Calculated properties

compound & symmetry & functional & remark & result \\
\hline
BaMgAs$_2$ & Fmm2, no. 42 & r2SCAN with spin–orbit coupling & The undoped crystal's own electrons and holes change the coefficient by 10 μV/K or more up to 10²⁰ per cm³ at 300 K, up to 10²¹ at 600 K and up to 10²¹ at 900 K, and the second set's often at heavier doping and lower temperature too. Those values, of which some even have their sign reversed, hang on the gap, and on giving electrons and holes the same relaxation time. r2SCAN usually makes a gap too narrow. HSE06 gives these bands a gap of 0.12 eV & intrinsic σ/τ at room temperature 9.6 ×10¹⁸ per Ω m s; intrinsic σ/τ at 600 K 20 ×10¹⁸ per Ω m s; intrinsic σ/τ at 900 K 29 ×10¹⁸ per Ω m s \\
red lead & Pbam, no. 55 & r2SCAN with spin–orbit coupling & - & conductivity-to-relaxation-time ratio (undoped, a direction, 600 K) 1.4e-05 ×10¹⁸ per Ω m s; conductivity-to-relaxation-time ratio (undoped, a direction, 900 K) 0.0018 ×10¹⁸ per Ω m s; undoped conductivity σ along lattice vector b divided by scattering time τ at 600 K 1.2e-05 ×10¹⁸ per Ω m s; undoped conductivity σ along lattice vector b divided by scattering time τ at 900 K 0.0014 ×10¹⁸ per Ω m s; c-axis electrical conductivity per relaxation time σ/τ of the undoped material at 600 K 1.5e-05 ×10¹⁸ per Ω m s; c-axis electrical conductivity per relaxation time σ/τ of the undoped material at 900 K 0.0019 ×10¹⁸ per Ω m s \\
Ba$_2$Bi$_2$S$_5$ & C2/m, no. 12 & r2SCAN with spin–orbit coupling & The undoped crystal's own electrons and holes change the coefficient by 10 μV/K or more up to 10¹⁸ per cm³ at 900 K, and the second set's often at heavier doping and lower temperature too. Those values hang on the gap, and on giving electrons and holes the same relaxation time. r2SCAN usually makes a gap too narrow. HSE06 gives these bands a gap of 1.28 eV & intrinsic σ/τ at 600 K 0.00033 ×10¹⁸ per Ω m s; intrinsic σ/τ at 900 K 0.020 ×10¹⁸ per Ω m s \\
CuCdAlTe$_3$ & Cm, no. 8 & r2SCAN with spin–orbit coupling & The undoped crystal's own electrons and holes change the coefficient by 10 μV/K or more up to 10¹⁸ per cm³ at 900 K, and the second set's often at heavier doping and lower temperature too. Those values hang on the gap, and on giving electrons and holes the same relaxation time. r2SCAN usually makes a gap too narrow. HSE06 gives these bands a gap of 1.36 eV & intrinsic σ/τ along the most conductive axis at 600 K 0.00067 ×10¹⁸ per Ω m s; intrinsic σ/τ along the most conductive axis at 900 K 0.031 ×10¹⁸ per Ω m s; undoped conductivity-to-relaxation-time ratio in the second most conductive principal direction at 600 K 0.00034 ×10¹⁸ per Ω m s; undoped conductivity-to-relaxation-time ratio in the second most conductive principal direction at 900 K 0.012 ×10¹⁸ per Ω m s; relaxation-time-normalized conductivity at 600 K (undoped, third-highest principal value) 0.00022 ×10¹⁸ per Ω m s; relaxation-time-normalized conductivity at 900 K (undoped, third-highest principal value) 0.0070 ×10¹⁸ per Ω m s \\
La2GeI2 & P-3m1 & HSE06 with spin–orbit coupling & - & conductivity-to-relaxation-time ratio (undoped, a direction, 300 K) 0.00010 ×10¹⁸ per Ω m s; conductivity-to-relaxation-time ratio (undoped, a direction, 600 K) 0.075 ×10¹⁸ per Ω m s; conductivity-to-relaxation-time ratio (undoped, a direction, 900 K) 0.93 ×10¹⁸ per Ω m s; c-axis electrical conductivity per relaxation time σ/τ of the undoped material at room temperature 2e-05 ×10¹⁸ per Ω m s; c-axis electrical conductivity per relaxation time σ/τ of the undoped material at 600 K 0.011 ×10¹⁸ per Ω m s; c-axis electrical conductivity per relaxation time σ/τ of the undoped material at 900 K 0.10 ×10¹⁸ per Ω m s \\
RbCuPdSe$_5$ & P2$_1$/m, no. 11 & r2SCAN with spin–orbit coupling & The undoped crystal's own electrons and holes change the coefficient by 10 μV/K or more up to 10¹⁸ per cm³ at 900 K, and the second set's often at heavier doping and lower temperature too. Those values hang on the gap, and on giving electrons and holes the same relaxation time. r2SCAN usually makes a gap too narrow. HSE06 gives these bands a gap of 1.75 eV & intrinsic σ/τ at 600 K 0.00018 ×10¹⁸ per Ω m s; intrinsic σ/τ at 900 K 0.010 ×10¹⁸ per Ω m s \\
mixed-valence perovskite CsAuCl$_3$ & - & r2SCAN with spin–orbit coupling & The undoped crystal's own electrons and holes change the coefficient by 10 μV/K or more up to 10¹⁸ per cm³ at 600 K and up to 10¹⁹ at 900 K, and the second set's often at heavier doping and lower temperature too. Those values, of which some even have their sign reversed, hang on the gap, and on giving electrons and holes the same relaxation time. r2SCAN usually makes a gap too narrow. HSE06 gives these bands a gap of 0.94 eV & intrinsic σ/τ at room temperature 0.00031 ×10¹⁸ per Ω m s; intrinsic σ/τ at 600 K 0.12 ×10¹⁸ per Ω m s; intrinsic σ/τ at 900 K 1.0 ×10¹⁸ per Ω m s \\
Hg$_2$CdTe$_3$ & Cc, no. 9 & r2SCAN with spin–orbit coupling & The undoped crystal's own electrons and holes change the coefficient by 10 μV/K or more up to 10¹⁹ per cm³ at 300 K, up to 10¹⁹ at 600 K and up to 10²⁰ at 900 K, and the second set's often at heavier doping and lower temperature too. Those values, of which some even have their sign reversed, hang on the gap, and on giving electrons and holes the same relaxation time. r2SCAN can close a real gap. HSE06 gives these bands a gap of 0.18 eV & intrinsic σ/τ at room temperature 0.47 ×10¹⁸ per Ω m s; intrinsic σ/τ at 600 K 1.2 ×10¹⁸ per Ω m s; intrinsic σ/τ at 900 K 2.2 ×10¹⁸ per Ω m s \\